Computed values

Within DFT-r2SCAN, V4BeGeC2 [P-6m2, No. 187] is found to have a bulk modulus B of 180 GPa.
Within DFT-PBEsol, α-quartz SiO2 (ε_biax = +1% in the (0001) plane) is found to have a lowest ω_opt(Γ) (< 0 if imaginary) of 115.3 cm^-1, an orientation-averaged phonon thermal conductivity at 300 K of 4.189 W m⁻¹ K⁻¹, a κ_L (⊥ c, 300 K) of 3.465 W m⁻¹ K⁻¹, a phonon thermal conductivity along the c-axis at 300 K of 5.639 W m⁻¹ K⁻¹ and a κ_l,avg (300 K, no isotope scattering) of 4.198 W m⁻¹ K⁻¹. In the lab, unstrained SiO2 (alpha-quartz, P3121) shows a thermal conductivity of 7.69 W/(m K) (polycrystal, 298 K). In the lab, unstrained SiO2 (quartz, P3121) shows a thermal conductivity of 13 W/(m K) (single crystal, along c, approximate value). In the lab, unstrained SiO2 (α-quartz, P3121) shows a thermal conductivity of 6.5 W/(m K) (single crystal, in the basal plane).
Within DFT-r2SCAN, Li3Ge (lithium germanide) [R-3m, No. 166] is found to have a net spin moment of 0.00 μB per atom.
Within DFT-r2SCAN, the Cu-Al compound Cu3Al [I4/mmm, No. 139] is found to have a ρ of 7.50 g/cm^3, a cohesive energy of 4.02 eV/atom and a N(E_F) of 0.31 per eV per atom.
BAl2P2As [I-4m2, No. 119] was studied in mBJ, where its theoretical E_g^dir equals 1.488 eV.
Within DFT-r2SCAN, GdC6 (gadolinium carbide) [P6/mmm, No. 191] is found to have a ρ of 5.14 g/cm^3, a cohesive energy of 7.15 eV/atom and a N(E_F) of 0.15 per eV per atom.
A 2D sheet of Al2SeS (parallel bilayer, Se-on-S stacking) was studied in PBE+D3(BJ), where its interlayer binding energy E_b of the two sheets equals 0.190 J/m^2.
Within DFT-r2SCAN, the Li-Y-Sn compound Li2YSn [Fm-3m, No. 225] is found to have a ρ of 4.74 g/cm^3, an energy above the lowest-energy combination of other phases of 116 meV atom⁻¹, a cohesive energy of 3.10 eV/atom and a N(E_F) of 0.33 per eV per atom.